First-principles data

RbTl2NpF8 in I-4m2 | r²SCAN+U | rubidium 4p occupation number per atom: 6.0 | rubidium 4p band centre (filled states only, valence band top at zero): -8.03 eV | thallium 6s occupation number per atom: 1.9 | thallium 6s band centre (filled states only, valence band top at zero): -1.85 eV | thallium 6p occupation number per atom: 0.4 | thallium 6p band centre (filled states only, valence band top at zero): -3.29 eV
HfSb4Zr3 in R3 | r2SCAN | hafnium 5d occupation number per atom: 3.2 | EF-referenced center of mass of the occupied Hf 5d partial DOS: -2.21 eV | zirconium 4d occupation number per atom: 3.2 | EF-referenced center of mass of the occupied Zr 4d partial DOS: -2.07 eV | antimony 5s occupation number per atom: 1.5 | EF-referenced center of mass of the occupied Sb 5s partial DOS: -9.89 eV
FeO6SnSr2 in P4/mmm | r²SCAN+U | iron 3d occupation number per atom: 5.6 | EF-referenced center of mass of the occupied Fe 3d partial DOS: -6.16 eV | tin 5s occupation number per atom: 0.5 | EF-referenced center of mass of the occupied Sn 5s partial DOS: -7.64 eV | tin 5p occupation number per atom: 0.9 | EF-referenced center of mass of the occupied Sn 5p partial DOS: -4.82 eV
Fe3Ga2 in R-3m | r2SCAN | iron 3d occupation number per atom: 6.8 | EF-referenced center of mass of the occupied Fe 3d partial DOS: -2.42 eV | gallium 4s occupation number per atom: 1.3 | EF-referenced center of mass of the occupied Ga 4s partial DOS: -6.57 eV | gallium 4p occupation number per atom: 2.3 | EF-referenced center of mass of the occupied Ga 4p partial DOS: -3.33 eV
Cs4F8K3Rb in R-3m | r2SCAN | fluorine 2p occupation number per atom: 5.8 | fluorine 2p band centre (filled states only, valence band top at zero): -0.44 eV
Heusler Ni2NbGa in Fm-3m | r2SCAN | gallium 4p occupation number per atom: 2.6 | EF-referenced center of mass of the occupied Ga 4p partial DOS: -3.81 eV
H5MgRb3 in I4/mcm | r2SCAN | rubidium 4p occupation number per atom: 6.0 | rubidium 4p band centre (filled states only, valence band top at zero): -10.82 eV | hydrogen 1s occupation number per atom: 1.6 | hydrogen 1s band centre (filled states only, valence band top at zero): -1.55 eV
C4NbTi3 in Cmmm | r2SCAN | titanium 3d occupation number per atom: 2.7 | niobium 4d occupation number per atom: 3.9 | carbon 2p occupation number per atom: 3.3 | EF-referenced center of mass of the occupied C 2p partial DOS: -3.66 eV
B6Ti2V in P6/mmm | r2SCAN | titanium 3d occupation number per atom: 2.9 | EF-referenced center of mass of the occupied Ti 3d partial DOS: -3.56 eV | vanadium 3d occupation number per atom: 3.8 | EF-referenced center of mass of the occupied V 3d partial DOS: -3.19 eV | boron 2p occupation number per atom: 2.6 | EF-referenced center of mass of the occupied B 2p partial DOS: -5.69 eV
H4I3InN in Pmm2 | r²SCAN+rVV10 | indium 5p occupation number per atom: 1.1 | EF-referenced center of mass of the occupied In 5p partial DOS: -3.89 eV | iodine 5p occupation number per atom: 5.4 | EF-referenced center of mass of the occupied I 5p partial DOS: -2.84 eV
CrRh5Sc6 in Immm | r2SCAN | scandium 3d occupation number per atom: 1.8 | EF-referenced center of mass of the occupied Sc 3d partial DOS: -2.57 eV | chromium 3d occupation number per atom: 4.9 | EF-referenced center of mass of the occupied Cr 3d partial DOS: -2.45 eV | rhodium 4d occupation number per atom: 8.4 | EF-referenced center of mass of the occupied Rh 4d partial DOS: -2.96 eV
Mg6Ga8Al in R-3 | r2SCAN | gallium 4s occupation number per atom: 1.4 | EF-referenced center of mass of the occupied Ga 4s partial DOS: -5.94 eV | gallium 4p occupation number per atom: 2.5 | EF-referenced center of mass of the occupied Ga 4p partial DOS: -3.16 eV | aluminum 3p occupation number per atom: 2.4 | EF-referenced center of mass of the occupied Al 3p partial DOS: -2.97 eV
Sr2MnO3S in P4/nmm | r2SCAN | manganese 3d occupation number per atom: 4.9 | EF-referenced center of mass of the occupied Mn 3d partial DOS: -3.62 eV | oxygen 2p occupation number per atom: 5.1 | EF-referenced center of mass of the occupied O 2p partial DOS: -2.86 eV | sulfur 3p occupation number per atom: 5.1 | EF-referenced center of mass of the occupied S 3p partial DOS: -1.22 eV
As2CuEr in P4/nmm | r2SCAN | erbium 5d occupation number per atom: 2.2 | copper 3d occupation number per atom: 9.7 | EF-referenced center of mass of the occupied Cu 3d partial DOS: -3.05 eV | arsenic 4s occupation number per atom: 1.6 | EF-referenced center of mass of the occupied As 4s partial DOS: -11.14 eV | arsenic 4p occupation number per atom: 3.7
CaBi2S4 in Cmcm | r²SCAN+rVV10 | bismuth 6s occupation number per atom: 2.0 | bismuth 6s band centre (filled states only, valence band top at zero): -10.00 eV | bismuth 6p occupation number per atom: 2.1 | sulfur 3p occupation number per atom: 4.9 | sulfur 3p band centre (filled states only, valence band top at zero): -2.24 eV
CuGe2In3La3 in P-62m | r2SCAN | indium 5s occupation number per atom: 1.1 | EF-referenced center of mass of the occupied In 5s partial DOS: -5.57 eV | indium 5p occupation number per atom: 2.0 | EF-referenced center of mass of the occupied In 5p partial DOS: -2.73 eV | germanium 4s occupation number per atom: 1.4 | EF-referenced center of mass of the occupied Ge 4s partial DOS: -8.29 eV
UPu2S4 in Pbam | r2SCAN | uranium 6d occupation number per atom: 2.1 | uranium 5f occupation number per atom: 3.1 | EF-referenced center of mass of the occupied U 5f partial DOS: -0.66 eV | plutonium 6d occupation number per atom: 1.9 | plutonium 5f occupation number per atom: 5.5 | EF-referenced center of mass of the occupied Pu 5f partial DOS: -0.89 eV
Ac2KO6U in Pnnm | r²SCAN+U | uranium 6d occupation number per atom: 1.6 | uranium 6d band centre (filled states only, valence band top at zero): -3.80 eV | uranium 5f occupation number per atom: 2.5 | uranium 5f band centre (filled states only, valence band top at zero): -1.55 eV | oxygen 2p occupation number per atom: 4.7 | oxygen 2p band centre (filled states only, valence band top at zero): -2.81 eV
Br6CrGd in C2 | r²SCAN+U+rVV10 | gadolinium 5d occupation number per atom: 1.7 | gadolinium 4f occupation number per atom: 7.1 | gadolinium 4f band centre (filled states only, valence band top at zero): -3.81 eV | chromium 3d occupation number per atom: 4.5 | chromium 3d band centre (filled states only, valence band top at zero): -2.09 eV | bromine 4p occupation number per atom: 5.3
BiMg3Rh in Pmma | r2SCAN | rhodium 4d occupation number per atom: 9.0 | EF-referenced center of mass of the occupied Rh 4d partial DOS: -1.89 eV | bismuth 6s occupation number per atom: 1.9 | EF-referenced center of mass of the occupied Bi 6s partial DOS: -11.14 eV | bismuth 6p occupation number per atom: 4.2 | EF-referenced center of mass of the occupied Bi 6p partial DOS: -2.89 eV
Br6Co2Cu in C2/c | r²SCAN+U+rVV10 | copper 3d occupation number per atom: 9.4 | copper 3d band centre (filled states only, valence band top at zero): -2.02 eV | cobalt 3d occupation number per atom: 7.3 | cobalt 3d band centre (filled states only, valence band top at zero): -3.44 eV | bromine 4p occupation number per atom: 5.5 | bromine 4p band centre (filled states only, valence band top at zero): -1.96 eV
BaInAl in Pnma | r2SCAN | barium 5p occupation number per atom: 5.9 | EF-referenced center of mass of the occupied Ba 5p partial DOS: -14.22 eV | indium 5s occupation number per atom: 1.2 | EF-referenced center of mass of the occupied In 5s partial DOS: -5.89 eV | indium 5p occupation number per atom: 2.6 | EF-referenced center of mass of the occupied In 5p partial DOS: -2.38 eV
cubic double perovskite MgO6Sr2Te | r2SCAN | tellurium 5s occupation number per atom: 0.6 | tellurium 5s band centre (filled states only, valence band top at zero): -9.18 eV | tellurium 5p occupation number per atom: 1.2 | tellurium 5p band centre (filled states only, valence band top at zero): -5.33 eV | oxygen 2p occupation number per atom: 5.2 | oxygen 2p band centre (filled states only, valence band top at zero): -2.20 eV
SnO in P212121 | r2SCAN | tin 5s occupation number per atom: 1.5 | tin 5s band centre (filled states only, valence band top at zero): -5.25 eV | tin 5p occupation number per atom: 1.3 | tin 5p band centre (filled states only, valence band top at zero): -3.79 eV | oxygen 2p occupation number per atom: 5.0 | oxygen 2p band centre (filled states only, valence band top at zero): -4.37 eV
Ni2Cu5Zn5 in C2/m | r2SCAN | nickel 3d occupation number per atom: 9.0 | EF-referenced center of mass of the occupied Ni 3d partial DOS: -1.70 eV | copper 3d occupation number per atom: 9.8 | EF-referenced center of mass of the occupied Cu 3d partial DOS: -3.37 eV | zinc 3d occupation number per atom: 10 | EF-referenced center of mass of the occupied Zn 3d partial DOS: -7.76 eV
AgAu3Sn in Cmcm | r2SCAN | silver 4d occupation number per atom: 9.9 | EF-referenced center of mass of the occupied Ag 4d partial DOS: -4.60 eV | gold 5d occupation number per atom: 9.7 | EF-referenced center of mass of the occupied Au 5d partial DOS: -4.54 eV | tin 5s occupation number per atom: 1.7 | EF-referenced center of mass of the occupied Sn 5s partial DOS: -7.19 eV
Pt2SnTl in Pmmn | r2SCAN | tin 5s occupation number per atom: 1.4 | EF-referenced center of mass of the occupied Sn 5s partial DOS: -7.80 eV | tin 5p occupation number per atom: 2.4 | EF-referenced center of mass of the occupied Sn 5p partial DOS: -3.97 eV
AgCa2Pd3 in P63/mmc | r2SCAN | palladium 4d occupation number per atom: 9.6 | EF-referenced center of mass of the occupied Pd 4d partial DOS: -2.68 eV | silver 4d occupation number per atom: 9.9 | EF-referenced center of mass of the occupied Ag 4d partial DOS: -5.09 eV
C2CeCsO6 in C2/c | r²SCAN+U | cesium 5p occupation number per atom: 6.0 | cesium 5p band centre (filled states only, valence band top at zero): -8.17 eV | cerium 5d occupation number per atom: 1.1 | cerium 5d band centre (filled states only, valence band top at zero): -5.88 eV | cerium 4f occupation number per atom: 1.2 | cerium 4f band centre (filled states only, valence band top at zero): -0.22 eV
Ag5BaGa7 in Imm2 | r2SCAN | gallium 4p occupation number per atom: 2.2 | EF-referenced center of mass of the occupied Ga 4p partial DOS: -3.54 eV
Ag4Ga5Zn in C2/m | r2SCAN | gallium 4p occupation number per atom: 2.3 | EF-referenced center of mass of the occupied Ga 4p partial DOS: -3.82 eV
Cl3Cu5NaO8Se2 in Pnma | r²SCAN+U | oxygen 2p occupation number per atom: 5.0 | oxygen 2p band centre (filled states only, valence band top at zero): -3.45 eV